Simulation summary

## P_(Ge,Si) at the C49-TiSi<sub>2</sub>(010)/Si<sub>0.5</sub>Ge<sub>0.5</sub>(001) interface, 1.62·10¹⁴ at./cm²
DFT-r2SCAN results
remark: an idealized interface; this method failed its lab check
site energy when replacing germanium in the interior of Si<sub>0.5</sub>Ge<sub>0.5</sub>, with the main interface site taken as zero: 1.77 eV
site energy when replacing silicon in the interior of Si<sub>0.5</sub>Ge<sub>0.5</sub>, with the main interface site taken as zero: 1.84 eV
E(Ge site, 6th atomic layer of Si<sub>0.5</sub>Ge<sub>0.5</sub>) − E(main interface site): 1.66 eV
energy difference (Si site in the 3rd atomic plane of Si<sub>0.5</sub>Ge<sub>0.5</sub> minus main interface site): 1.25 eV
ΔE vs. main interface site (Si site, Si<sub>0.5</sub>Ge<sub>0.5</sub> atomic layer 1): 0.77 eV
E(X_Si, first atomic layer of C49-TiSi<sub>2</sub>) − E(X, main interface site): 0.00 eV